Task: estimate the r2SCAN result for Li5Fe2N4 (I222).
Answer: theoretical energy band gap 0.3 eV

Task: estimate the r2SCAN result for Fe5Si (P4/mmm).
Answer: Si magnetic moment -0.12 μ_B

Task: estimate the B1WC result for orthorhombic PbGe2Si5 (Pmm2) (pressurized to 2 GPa).
Answer: theoretical smallest direct gap 0.799 eV and median energy of optical transitions 4.260 eV

Q: What does PBEsol give for orthorhombic Co-Zn compound CoZn (Pmmn) (at the lattice parameters of PdZn)?
A: The net spin moment is 0.8 μB/atom.

Q: What does r2SCAN give for tetragonal Sr-Pd-Zn-Sn compound Sr2Pd3ZnSn4 (P-4m2)?
A: The Fermi-level DOS including spin-orbit effects is 0.41 per eV per atom.

Q: What does r2SCAN give for La2CoInGa (P4/mmm)?
A: The mean Bader atomic volume of lanthanum is 24.5 Å3, the mean Bader atomic volume of cobalt is 16.9 Å3, the mean Bader atomic volume of indium is 38.2 Å3 and the mean Bader atomic volume of gallium is 24.4 Å3.

Q: What does r²SCAN+rVV10 shifted to the HSE06 gap give for orthorhombic ZnF2·4H2O (Pca2_1)?
A: The refractive index along the a axis at 589 nm is 1.47, the n_b(589 nm) is 1.45 and the refractive index along the c axis at 589 nm is 1.46.
As measured, ZnF2(H2O)4 (phase not stated) has a refractive index of 1.46 (at 589 nm, least principal value) and a refractive index of 1.47 (at 589 nm, greatest principal value).

Task: estimate the optB86b-vdW result for hexagonal B2S3 (boron sulfide) (P-62c).
Answer: net spin moment 0.0 μB/atom

Task: estimate the r2SCAN result for Ba2(TeO2)(TeO3) (Pm).
Answer: elastic tensor component C44 15.0 GPa, elastic tensor component C55 14.7 GPa, elastic tensor component C66 19.4 GPa, elastic tensor component C15 3.4 GPa, elastic tensor component C25 0.1 GPa and elastic tensor component C35 4.0 GPa

Q: What does r²SCAN+rVV10 give for C10H8Cl2CoN2 (P-1)?
A: The formation energy relative to the convex hull is 216 meV atom⁻¹, the cohesive energy of the solid is 5.07 eV atom⁻¹ and the D_calc is 1.88 g/cm³.

Task: estimate the r2SCAN result for monoclinic SrCaSnP2O8 (P2_1/m).
Answer: m*_e (∥ layers) 1.3 m_e, electron DOS mass m_de 4.5 m_e, effective density of states in the conduction band at 300 K 2.4e+20 cm⁻³, E_CB2 − E_CB1 0.00 eV, valence-band hole effective mass 12 m_e and in-plane effective mass of holes 8.1 m_e

Q: What does r2SCAN give for scheelite-type CaMoO4 (I41/a)?
A: The ε_∞ is 3.75, the ionic dielectric constant ε_ion is 7.12, the n is 1.94, the birefringence Δn is 0.003, the normal-incidence reflectance below the band gap is 0.102 and the α_el is 8.87 Å³ per formula unit.
As measured, it has a refractive index of 1.974 (powellite, tetragonal, at 589 nm) and a size of the birefringence of 0.011 (powellite, at 589 nm).

Task: estimate the r²SCAN+rVV10 and r²SCAN result for triclinic C4H10CaN2O5 (P-1).
Answer: wavenumber of the most intense infrared band 3189 cm-1, highest infrared intensity among the vibrational modes 1786 km/mol, total infrared intensity 10317 km/mol and highest longitudinal-optic (LO) polar mode frequency 3559 cm-1

Task: estimate the r2SCAN result for CrMn2Pt (P4/mmm).
Answer: electric field gradient V_zz at Cr 0.64 ×10²¹ V/m², quadrupole asymmetry parameter for chromium 0.00, absolute value of the nuclear quadrupole coupling constant of chromium 2.31 MHz, highest pure quadrupole resonance frequency of chromium 1.15 MHz and electric field gradient V_zz at Mn 2.38 ×10²¹ V/m²

Task: estimate the r2SCAN result for hexagonal vanadium zinc aluminum nitride (V4ZnAlN2) (P-6m2).
Answer: elastic tensor component C11 344 GPa, elastic tensor component C12 62.2 GPa, elastic tensor component C13 104 GPa, elastic tensor component C33 319 GPa and elastic tensor component C44 123 GPa

Task: estimate the r2SCAN result for LaSnGe (Cmcm).
Answer: CIE 1976 lightness 75, CIELAB red-green coordinate a* 0.00, CIELAB b* (+ yellow, − blue) 3 and CIELAB chroma C* 3